First-principles data

Within LDA, K2Mg2Si2O7 [P-31m] (remark: doubtful: it includes the strain energy of another functional's geometry) is found to have a formation enthalpy of -3.02 eV/atom.